Simulation summary

r²SCAN run on Mg7Rh2Sn2 in No. 71 (remark: metallic, and in good metals electrons carry most of the heat) finished: vl = 4.61 km s⁻¹, shear-wave speed cs = 2.38 km s⁻¹, average acoustic velocity = 2.66 km s⁻¹, Debye temperature = 294 K, minimum lattice thermal conductivity κ_min = 0.72 W/(m·K)
r²SCAN run on Sr2Cu4GeP3 in No. 115 (remark: metallic, and in good metals electrons carry most of the heat) finished: vl = 5.09 km s⁻¹, shear-wave speed cs = 2.77 km s⁻¹, average acoustic velocity = 3.09 km s⁻¹, Debye temperature = 357 K, minimum lattice thermal conductivity κ_min = 0.89 W/(m·K)
r²SCAN run on TaIr in No. 51 (remark: metallic, and in good metals electrons carry most of the heat) finished: vl = 4.62 km s⁻¹, shear-wave speed cs = 2.19 km s⁻¹, average acoustic velocity = 2.46 km s⁻¹, Debye temperature = 291 K, minimum lattice thermal conductivity κ_min = 0.79 W/(m·K)